DFT results

We ran r2SCAN on cubic MgPd<sub>2</sub>Ag in Fm-3m, #225 and found that its net magnetic moment is 0.0 μB/atom. We ran r2SCAN on monoclinic GeSi<sub>2</sub>O<sub>6</sub> in C2, #5 and found that its volume is 13 Å³/atom. When O3-NaScO<sub>2</sub> in R-3m, #166 is calculated with PBEsol (remark: doubtful), the hole mass (harmonic mean over directions) is 0.963 m_e. When hexagonal Zr<sub>2</sub>TiN in P6<sub>3</sub>/mmc, #194 is calculated with PBEsol, the elastic constant C33 is 252.9 GPa, the elastic constant C44 is 56.96 GPa, the Poisson's ratio (Hill average) is 0.287, the longitudinal speed of sound in a polycrystal is 6.142 km/s, the transverse speed of sound in a polycrystal is 3.358 km/s and the elastic Debye temperature is 439.3 K.